We ran r2SCAN meta-GGA on the (001) facet of Sc-Pt-Ga compound Sc3Pt2Ga4 (space group #12) (outermost layer Ga, subsurface Sc) and found that its tensile surface stress averaged over directions is 1.5 N/m.
We ran r2SCAN meta-GGA on the (111) facet of strontium bismuth iridium oxide Sr2BiIrO6 (space group #14) (outermost layer O, subsurface O and 2 O) and found that its tensile surface stress averaged over directions is 0.6 N/m.
We ran r2SCAN meta-GGA on the (001) facet of silver antimonide Ag3Sb (space group #59) (outermost layer AgSb, subsurface 2 Ag) and found that its tensile surface stress averaged over directions is 2.0 N/m.
We ran r2SCAN meta-GGA on the (100) surface of CrRhSnO6 (space group P42nm) (ending in 3 O over CrRhSn) and found that its tensile surface stress averaged over directions is 1.5 N/m.
We ran r2SCAN meta-GGA on the WSb2O6(100) surface (space group #2) (outermost layer O, subsurface Sb) and found that its tensile surface stress averaged over directions is 0.4 N/m.
We ran r2SCAN meta-GGA on the (001) surface of SrGa4 (space group I4/mmm) (ending in half a plane of Sr over Ga) and found that its tensile surface stress averaged over directions is 1.2 N/m.
When the (10-11) facet of Mo-Fe compound Mo6Fe7 (space group #166) (outermost layer Mo, subsurface Fe) is calculated with r2SCAN meta-GGA, the tensile surface stress averaged over directions is 1.1 N/m.
We ran r2SCAN meta-GGA on the (100) facet of magnesium platinum arsenide MgPt5As (space group #123) (outermost layer a half-occupied layer of MgPt2, subsurface Pt3As) and found that its tensile surface stress averaged over directions is 1.7 N/m.
When the (100) facet of hafnium telluride Hf5Te4 (space group #87) (outermost layer Te, subsurface Hf) is calculated with r2SCAN meta-GGA, the tensile surface stress averaged over directions is -0.5 N/m.
We ran r2SCAN meta-GGA on the (001) facet of barium manganese arsenide BaMn2As2 (space group #139) (outermost layer a half-occupied layer of Ba, subsurface As) (remark: The ionisation energy lies outside the usual range, so it may be wrong) and found that its tensile surface stress averaged over directions is -0.1 N/m.
We ran r2SCAN meta-GGA on the (100) facet of vanadium nickel germanide VNiGe (space group #62) (outermost layer V, subsurface Ni) and found that its tensile surface stress averaged over directions is -4.1 N/m.
When the (0001) facet of potassium ytterbium sulfide KYbS2 (space group #166) (outermost layer a half-occupied layer of K, subsurface S) is calculated with r2SCAN meta-GGA, the tensile surface stress averaged over directions is -0.1 N/m.
When the half-Heusler NiMgSb(100) surface (outermost layer a half-occupied layer of Ni, subsurface MgSb) is calculated with r2SCAN meta-GGA, the tensile surface stress averaged over directions is 0.1 N/m.
We ran r2SCAN meta-GGA on the (001) facet of zirconium titanium nitride ZrTi2N4 (space group #63) (outermost layer a half-occupied layer of ZrN, subsurface N) and found that its tensile surface stress averaged over directions is -3.6 N/m.
When the (10-10) surface of La3CuSiS7 (space group P63) (ending in S over S and La) is calculated with r2SCAN meta-GGA, the tensile surface stress averaged over directions is 0.6 N/m.
We ran r2SCAN meta-GGA on the (001) surface of Rb2Cu(H2P2O7)2·2H2O (space group P-1) (ending in O over H) and found that its tensile surface stress averaged over directions is 0.2 N/m.